Calculations on Al₂AuNb (P4/mmm) with the RPA on formation and cohesion (on r2SCAN's orbitals) yield an atomisation energy per atom within the random phase approximation (RPA) of 4.60 eV/atom and a RPA-calculated E_form of -0.429 eV/atom.
With the RPA on formation and cohesion (on r2SCAN's orbitals), we obtain for In3Te4 (R-3m) an atomisation energy per atom within the random phase approximation (RPA) of 2.69 eV/atom.
When TlCa (Pm-3m) is measured, the formation enthalpy is -163.2 kJ/mol. Calculations on B2 TlCa with the RPA on formation and cohesion (on r2SCAN's orbitals) yield an atomisation energy per atom within the random phase approximation (RPA) of 2.29 eV/atom and a RPA-calculated E_form of -0.399 eV/atom.